First-principles data

monoclinic Cs2Na3TlO4 in P21/c was studied in r2SCAN meta-GGA, where its G-modulus equals 16.5 GPa, its Young's modulus equals 43.5 GPa, its Poisson's ratio equals 0.32, its mass per unit volume equals 5.23 g/cm³, its bulk modulus equals 39.6 GPa and its universal anisotropy index A^U equals 0.38.

Within r2SCAN meta-GGA, trigonal Ba6Rh2Ag in P-31m is found to have a G-modulus of 7.4 GPa, a Young's modulus of 19.4 GPa, a Poisson's ratio of 0.31, a mass per unit volume of 4.68 g/cm³, a bulk modulus of 16.9 GPa and a universal anisotropy index A^U of 0.46.

Ti3CdC2 in P-3m1 was studied in r2SCAN meta-GGA, where its G-modulus equals 71.3 GPa and its Young's modulus equals 184 GPa.

YMgInGa in Pmmm was studied in r2SCAN meta-GGA, where its G-modulus equals 48.4 GPa, its Young's modulus equals 115 GPa, its Poisson's ratio equals 0.19, its mass per unit volume equals 5.59 g/cm³, its bulk modulus equals 61.7 GPa and its universal anisotropy index A^U equals 0.11.

Within r2SCAN meta-GGA, BaIr2GeP in I4mm is found to have a G-modulus of 52.8 GPa, a Young's modulus of 134 GPa, a Poisson's ratio of 0.27, a mass per unit volume of 9.90 g/cm³, a bulk modulus of 87.8 GPa and a universal anisotropy index A^U of 1.3.

orthorhombic Ag2SiTe3 in Cmc21 was studied in r2SCAN+rVV10, where its G-modulus equals 14.3 GPa, its Young's modulus equals 38.9 GPa, its Poisson's ratio equals 0.36, its mass per unit volume equals 5.80 g/cm³, its bulk modulus equals 47.6 GPa and its universal anisotropy index A^U equals 0.26.

Within r2SCAN meta-GGA, hexagonal NiGe in P63/mmc is found to have a G-modulus of 56.7 GPa, a Young's modulus of 152 GPa, a Poisson's ratio of 0.34, a mass per unit volume of 7.93 g/cm³, a bulk modulus of 155 GPa and a universal anisotropy index A^U of 2.1.

orthorhombic MoB2O6 in Pmn21 was studied in r2SCAN+U, where its G-modulus equals 27 GPa and its Young's modulus equals 62 GPa.

orthorhombic Y2Co3Al9 in Cmcm was studied in r2SCAN meta-GGA, where its G-modulus equals 85 GPa and its Young's modulus equals 206 GPa.

Within r2SCAN meta-GGA, orthorhombic Sc2TiO5 in Cmc21 is found to have a G-modulus of 71.3 GPa, a Young's modulus of 188 GPa, a Poisson's ratio of 0.32, a mass per unit volume of 3.62 g/cm³, a bulk modulus of 172 GPa and a universal anisotropy index A^U of 0.71.

Within r2SCAN+rVV10, triclinic C8H8N4S in P-1 is found to have a G-modulus of 6.3 GPa, a Young's modulus of 16.7 GPa, a Poisson's ratio of 0.31, a mass per unit volume of 1.60 g/cm³, a bulk modulus of 14.0 GPa and a universal anisotropy index A^U of 6.3.

Within r2SCAN+rVV10, C24H16Cd2N14O6 in P-1 is found to have a G-modulus of 5.0 GPa, a Young's modulus of 13.7 GPa, a Poisson's ratio of 0.36, a mass per unit volume of 2.09 g/cm³, a bulk modulus of 14.6 GPa and a universal anisotropy index A^U of 7.2.

cubic Sr2NiTaO6 in Fm-3m was studied in r2SCAN+U, where its G-modulus equals 68.5 GPa, its Young's modulus equals 180 GPa, its Poisson's ratio equals 0.31, its mass per unit volume equals 7.00 g/cm³, its bulk modulus equals 160 GPa and its universal anisotropy index A^U equals 0.97.

tetragonal MgPd4In3 in I4/mmm was studied in r2SCAN meta-GGA, where its G-modulus equals 37.5 GPa, its Young's modulus equals 102 GPa, its Poisson's ratio equals 0.37, its mass per unit volume equals 9.67 g/cm³, its bulk modulus equals 127 GPa and its universal anisotropy index A^U equals 2.6.

Within r2SCAN meta-GGA, orthorhombic RbFe2Te3 in Cmcm is found to have a G-modulus of 8 GPa and a Young's modulus of 21 GPa.

Within r2SCAN meta-GGA, monoclinic Sc5Rh in C2/m is found to have a G-modulus of 37.8 GPa, a Young's modulus of 95.8 GPa, a Poisson's ratio of 0.27, a mass per unit volume of 4.10 g/cm³, a bulk modulus of 67.7 GPa and a universal anisotropy index A^U of 0.36.

tetragonal YBiTe in P4/nmm was studied in r2SCAN+rVV10, where its G-modulus equals 34.7 GPa, its Young's modulus equals 88.0 GPa, its Poisson's ratio equals 0.27, its mass per unit volume equals 7.97 g/cm³, its bulk modulus equals 62.8 GPa and its universal anisotropy index A^U equals 1.0.

monoclinic Sc2OSe2 in C2/m was studied in r2SCAN meta-GGA, where its G-modulus equals 37.5 GPa, its Young's modulus equals 94.8 GPa, its Poisson's ratio equals 0.27, its mass per unit volume equals 4.32 g/cm³, its bulk modulus equals 64.8 GPa and its universal anisotropy index A^U equals 0.61.

C6H6CeNO8S in P-1 was studied in r2SCAN+rVV10, where its G-modulus equals 18.8 GPa, its Young's modulus equals 49.0 GPa, its Poisson's ratio equals 0.30, its mass per unit volume equals 2.72 g/cm³, its bulk modulus equals 37.7 GPa and its universal anisotropy index A^U equals 3.6.

hexagonal ScTe in P63/mmc was studied in r2SCAN meta-GGA, where its G-modulus equals 34 GPa and its Young's modulus equals 88 GPa.

Within DFT (PBEsol), orthorhombic YSc2Rh in Pnma is found to have a G-modulus of 20 GPa and a Young's modulus of 55 GPa.

Within r2SCAN meta-GGA, monoclinic Y6CAs2 in P21/c is found to have a G-modulus of 40.8 GPa, a Young's modulus of 101 GPa, a Poisson's ratio of 0.24, a mass per unit volume of 5.15 g/cm³, a bulk modulus of 63.1 GPa and a universal anisotropy index A^U of 0.44.

Within r2SCAN+rVV10, rhombohedral MgPdO3 in R-3 is found to have a G-modulus of 81 GPa and a Young's modulus of 211 GPa.

Within r2SCAN meta-GGA, ZrIrAs in P63mc is found to have a G-modulus of 63 GPa and a Young's modulus of 168 GPa.